crystal & space group & theory & result \\
\hline
hexagonal scandium copper silicide ScCuSi & P6$_3$mc, no. 186 & r²SCAN & nearest neighbours (Cu–Si) 2.42 Å; nearest neighbours (Sc–Cu) 2.67 Å \\
Ti4Ni3 & R-3 & r²SCAN & nearest neighbours (Ti–Ni) 2.47 Å; nearest neighbours (Ti–Ti) 2.58 Å \\
monoclinic gold tin germanide Au$_7$Sn$_2$Ge$_2$ & C2/m, no. 12 & r²SCAN & nearest neighbours (Ge–Ge) 2.65 Å; nearest neighbours (Au–Ge) 2.66 Å; nearest neighbours (Au–Sn) 2.76 Å \\
monoclinic NaMnBrF$_2$ & P2$_1$/m, no. 11 & r2SCAN+U & nearest neighbours (Mn–F) 2.03 Å; nearest neighbours (Na–F) 2.24 Å; nearest neighbours (Mn–Br) 2.60 Å \\
orthorhombic cesium iron sulfide Cs$_3$Fe$_2$S$_4$ & Pnma, no. 62 & r2SCAN+rVV10 & nearest neighbours (Fe–S) 2.27 Å; nearest neighbours (Cs–S) 3.38 Å \\
monoclinic Cl6 Na2 Ru1 & P21/c & r²SCAN & nearest neighbours (Ru–Cl) 2.32 Å; nearest neighbours (Na–Cl) 2.80 Å \\
orthorhombic LaCoGa$_2$ intermetallic & Cmcm, no. 63 & r²SCAN & nearest neighbours (Co–Ga) 2.50 Å; nearest neighbours (La–Co) 2.60 Å \\
monoclinic LiCu(SO$_4$)(OH) & P2$_1$/m, no. 11 & r²SCAN & nearest neighbours (H–O) 0.97 Å; nearest neighbours (S–O) 1.45 Å; nearest neighbours (Li–O) 1.88 Å; nearest neighbours (Cu–O) 1.90 Å \\
Cs3K2CeF9 & P-3m1 & r²SCAN & nearest neighbours (Ce–F) 2.16 Å; nearest neighbours (K–F) 2.52 Å; nearest neighbours (Cs–F) 2.88 Å \\
cubic Cs$_4$SiTe$_4$ & P-43n, no. 218 & r2SCAN+rVV10 & nearest neighbours (Si–Te) 2.52 Å; nearest neighbours (Cs–Te) 3.82 Å \\
cubic Cs$_4$PbGe$_3$Br$_{12}$ & Im-3m, no. 229 & r2SCAN+rVV10 & nearest neighbours (Ge–Br) 2.69 Å; nearest neighbours (Pb–Br) 2.90 Å; nearest neighbours (Cs–Br) 3.96 Å \\
triclinic nickel molybdenum selenide NiMo$_6$Se$_8$ & P1, no. 1 & r²SCAN & nearest neighbours (Ni–Se) 2.30 Å; nearest neighbours (Mo–Se) 2.52 Å; nearest neighbours (Ni–Mo) 2.53 Å \\